First-principles data

Crystal  Symmetry  Case  Functional  Remark  Result
diamond cubic Si  Fd-3m  substitutional Mo impurity, optimal growth conditions for forming the defect  r2SCAN with HSE06 band edges  further charges may be stable  formation energy with Fermi level at valence band top (charge +2) 4.95 eV; formation energy with Fermi level at valence band top (charge +1) 4.54 eV; formation energy with Fermi level at valence band top (charge 0) 4.23 eV; formation energy with Fermi level at valence band top (charge -1) 5.36 eV; formation energy with Fermi level at valence band top (charge -2) 6.91 eV
ordered Cd0.8Zn0.2Te  R3m  substitutional Al on the Zn site  HSE06  -  transition level above valence band (+1/0) 1.56 eV; transition level below conduction band (+1/0) 0.01 eV
Zr2La2O7  Cmc21  -  r2SCAN  signs depend on the cell's orientation  electrons' part of the Pockels coefficient (r13) 0.20 pm/V; electrons' part of the Pockels coefficient (r23) 0.05 pm/V; electrons' part of the Pockels coefficient (r51) 0.21 pm/V; electrons' part of the Pockels coefficient (r33) -0.24 pm/V; electrons' part of the Pockels coefficient (r42) 0.05 pm/V
VSrTlO4  P212121  -  r2SCAN  -  bulk over shear modulus 2.02; longitudinal sound speed 4.20 km/s; transverse sound speed 2.29 km/s; mean sound speed 2.56 km/s; Debye temperature 303 K; minimum lattice thermal conductivity 0.77 W/(m K)
Ba2PN3  P-1  -  r2SCAN shifted to the HSE06 gap  -  onset of direct absorption at 1 per μm 3.04 eV; theoretical onset above band gap 0.13 eV; onset of direct absorption at 10 per μm 3.58 eV; direct absorption at 589 nm 0.00 per μm; efficiency of an ideal solar cell 0.5 μm thick by direct absorption 3.8 %
LuRb3P2  Ibam  -  r2SCAN+rVV10  -  distance to the next valence band 0.33 eV
Ga2IrZr  Cmcm  -  r2SCAN  -  density of states within about 0.4 eV of the Fermi level 0.407 states/eV per atom
ordered Hf0.75Zr0.25Mn2  R3m  -  r2SCAN  -  mean Bader charge (Hf) 1.18 e; mean Bader charge (Zr) 1.24 e; mean Bader charge (Mn) -0.60 e
Pd2Sr2Ba3  C2/m  -  r2SCAN  -  elastic constant (C44) 7.4 GPa; elastic constant (C55) 5.8 GPa; elastic constant (C66) 8.0 GPa; elastic constant (C15) 1.7 GPa; elastic constant (C25) -2.4 GPa; elastic constant (C35) 1.9 GPa
Ag2IrSc3  Cmmm  -  r2SCAN  -  absorption of a small sphere in water (400 to 700 nm) 24 μm²/μm³; absorption of a small sphere in water (700 to 1350 nm) 8.2 μm²/μm³
GaMg4Ba2Ge3  P-4m2  -  r2SCAN  -  mean interband ε2 from 800 to 2500 nm 16
CoLa2Si  Amm2  -  r2SCAN  -  nearest neighbours (Co–Si) 2.35 Å; nearest neighbours (La–Co) 2.97 Å; nearest neighbours (La–Si) 3.05 Å
NaLaMgTeO6  P21/m  holes  HSE06 + SOC  -  Seebeck coefficient at 600 K (doping 1e+18 per cm³) 798 μV/K; Seebeck coefficient at 600 K (doping 1e+19 per cm³) 600 μV/K; Seebeck coefficient at 600 K (doping 1e+20 per cm³) 403 μV/K; Seebeck coefficient at 600 K (doping 1e+21 per cm³) 212 μV/K
Ca5Sr6Ba  C2/m  -  r2SCAN  -  log moment slope with log volume 0.30; hydrostatic bulk modulus 13.6 GPa
Ir2Rh5Co  I4/mmm  193Ir nuclear gamma resonance (NGR) spectrum  r2SCAN  -  isomer shift against Ir metal (Ir) 0.58 mm/s
Ni3Mg2P  R-3m  -  r2SCAN  -  density 5.63 g/cm³; energy above competing phases -42 meV/atom; cohesive energy 3.94 eV/atom; states at Fermi level 0.52 per eV per atom